Calculated properties

formula  symmetry  functional  result
orthorhombic ordered K0.5Na0.5C  Pnma, orthorhombic  DFT (PBEsol)  cell volume 301.2 Å³; number of atoms in the cell 16
rhombohedral Mg2CdCu3O6  R32, rhombohedral  MACE-MPA-0 (machine-learned potential)  cell volume (hexagonal axes, Z = 3) 429.4 Å³
tetragonal ScGaP2O8  P-4, tetragonal  DFT (r2SCAN)  cell volume (12 atoms) 203.9 Å³; volume per atom 16.99 Å³
CdSnAsSb  Cc  DFT (r2SCAN)  cell volume (16 atoms) 504.3 Å³; volume per atom 31.52 Å³
rhombohedral CaLa2NbO6  R-3, rhombohedral  DFT (r2SCAN)  cell volume (hexagonal axes, Z = 3) 427.2 Å³; volume per atom 14.24 Å³
wurtzite HgS  P63mc  DFT (PBE)  cell volume (4 atoms) 108.9 Å³
SnGeSi4  P3m1  PET-OMat-S (machine-learned potential)  cell volume 139.6 Å³; number of atoms in the cell 6; volume per atom 23.26 Å³
orthorhombic La4FeSb2Se10  Pbcm, orthorhombic  r²SCAN+rVV10  cell volume (Z = 4) 1716 Å³; volume per atom 25.24 Å³